Formula; Symmetry; Theory; Result
ZrNS; P-3m1, no. 164; r²SCAN+rVV10; unit-cell volume (6 atoms) 94.68 Å³
GaAl5As6; Pmm2, no. 25; PET-OMAD-S (machine-learned potential); "unit-cell volume (12 atoms) 274.5 Å³; volume per atom 22.88 Å³"
NaCu3S2; Fd-3m, no. 227; r2SCAN; "unit-cell volume 1665 Å³; number of formula units Z 16; volume per atom 17.34 Å³"
Cr2BiTe6; P-31m, no. 162; r²SCAN+rVV10; "unit-cell volume (9 atoms) 256.7 Å³; volume per atom 28.52 Å³"
Ag3Zn; Pm-3m, no. 221; BLYP; "unit-cell volume 73.21 Å³; number of formula units Z 1"
YLuW2N6; C2/c, no. 15; SevenNet-l3i5 (machine-learned potential); "unit-cell volume 628.6 Å³; number of formula units Z 4"
PbSe; Cmcm, no. 63; r²SCAN+rVV10; "unit-cell volume (8 atoms) 227.4 Å³; volume per atom 28.42 Å³"
Si5C3Sn2; Imm2, no. 44; HSE06; unit-cell volume (20 atoms) 316.3 Å³
MoP2; C2/m; MS0; "unit-cell volume 174.5 Å³; number of formula units Z 4"
BeCuGaS3; Cm, no. 8; mBEEF; "unit-cell volume 206.6 Å³; number of atoms in the cell 12"
KLaNb2O6; P4/mmm, no. 123; PBE; "unit-cell volume 133.4 Å³; number of formula units Z 1; volume per atom 13.34 Å³"
Sc5PBi4; Immm; r2SCAN; "unit-cell volume 508.8 Å³; number of atoms in the cell 20; volume per atom 25.44 Å³"
Cd2V2O7; C2/m, no. 12; r2SCAN; "unit-cell volume 309.3 Å³; number of formula units Z 2; volume per atom 14.06 Å³"
InBNAs; R3m; PBEsol; "unit-cell volume (hexagonal axes) 177.7 Å³; number of atoms in the cell 12"
ZrSnSi4CGe5; R3; PBEsol; unit-cell volume (hexagonal axes, 36 atoms) 702.5 Å³
Rb3Mn4F12; Im-3m, no. 229; r²SCAN+U; "unit-cell volume 573.0 Å³; number of atoms in the cell 38"
Na3AuTe2; R-3c, no. 167; r²SCAN+rVV10; unit-cell volume (hexagonal axes, 36 atoms) 1095 Å³
alpha-Sn; -; r2SCAN; "unit-cell volume 283.1 Å³; number of atoms in the cell 8"
In2Ga2AlAs5; R3m, no. 160; SevenNet-0 (machine-learned potential); "unit-cell volume (hexagonal axes) 781.7 Å³; number of formula units Z 3; volume per atom 26.06 Å³"
HfTi2Cu4Si4; Imm2, no. 44; PET-OMAD-S (machine-learned potential); "unit-cell volume (22 atoms) 301.8 Å³; volume per atom 13.72 Å³"
Fe3Si; Fm-3m, no. 225; vdW-DF3-opt2; unit-cell volume (16 atoms) 172.3 Å³
InGaAlP3; Imm2; MACE-MPA-0 (machine-learned potential); "unit-cell volume 271.8 Å³; number of formula units Z 2"
LiCu4In; F-43m; PBEsol; unit-cell volume (Z = 4) 329.2 Å³
Pd3As2S6; P-3m1, no. 164; rev-vdW-DF2; unit-cell volume (11 atoms) 220.9 Å³
Ru2Pt; Immm; SevenNet-l3i5 (machine-learned potential); "unit-cell volume (Z = 2) 87.24 Å³; volume per atom 14.54 Å³"
baghdadite (Ca3ZrSi2O9); -; r²SCANh; "unit-cell volume 778.8 Å³; number of atoms in the cell 60"
LiFeTiO4; C2, no. 5; SevenNet-0 (machine-learned potential); unit-cell volume (14 atoms) 146.2 Å³
GeHfO3; Pm-3m; r2SCAN; "unit-cell volume 67.15 Å³; number of atoms in the cell 5"
BaV(PO4)2; C2/m, no. 12; r²SCAN+rVV10; "unit-cell volume 318.2 Å³; number of atoms in the cell 24; volume per atom 13.26 Å³"
MgHg3Te4; R3m; PBEsol; "unit-cell volume (hexagonal axes, 24 atoms) 821.0 Å³; volume per atom 34.21 Å³"
Y4SeS3Cl4; Fmm2, no. 42; r²SCAN+D3(BJ); unit-cell volume (Z = 4) 1298 Å³
SrSe2; I4/mcm, no. 140; r²SCAN+rVV10; "unit-cell volume 328.0 Å³; number of atoms in the cell 12"